Computed values

DFT (r2SCAN) predicts that Ga4Re (Im-3m) has a minimum Re–Ga interatomic distance of 2.49 angstrom. DFT (r2SCAN) predicts that Sc7AuS5 (Cmcm) has a minimum Sc–S interatomic distance of 2.55 angstrom and a minimum Au–Sc interatomic distance of 2.80 angstrom. r2SCAN+rVV10 predicts that FeLuRbS3 (P2_1/m) has a minimum Fe–S interatomic distance of 2.28 angstrom, a minimum Lu–S interatomic distance of 2.63 angstrom and a minimum Rb–S interatomic distance of 3.28 angstrom. DFT (r2SCAN) predicts that PuLa2Rb3O6 (C2/m) has a minimum Pu–O interatomic distance of 2.39 angstrom, a minimum La–O interatomic distance of 2.46 angstrom and a minimum Rb–O interatomic distance of 2.95 angstrom. r2SCAN+U gives MoVLiO4Cl (P2_1/m) a minimum Mo–O interatomic distance of 1.75 angstrom, a minimum V–O interatomic distance of 2.02 angstrom, a minimum Li–O interatomic distance of 2.07 angstrom and a minimum V–Cl interatomic distance of 2.50 angstrom. r2SCAN+rVV10 gives C13H14AgF3N2O5S (P-1) a minimum C–H interatomic distance of 1.08 angstrom, a minimum C–F interatomic distance of 1.34 angstrom, a minimum C–N interatomic distance of 1.34 angstrom, a minimum C–O interatomic distance of 1.34 angstrom, a minimum O–S interatomic distance of 1.45 angstrom and a minimum Ag–N interatomic distance of 2.14 angstrom. DFT (r2SCAN) predicts that Y2Nb2Ge2C (I4/mmm) has a minimum Nb–C interatomic distance of 2.12 angstrom, a minimum Y–C interatomic distance of 2.51 angstrom and a minimum Nb–Ge interatomic distance of 2.88 angstrom. r2SCAN+U+rVV10 predicts that falottaite (MnC2O4·3H2O) has a minimum H–O interatomic distance of 0.98 angstrom, a minimum C–O interatomic distance of 1.25 angstrom and a minimum Mn–O interatomic distance of 2.15 angstrom.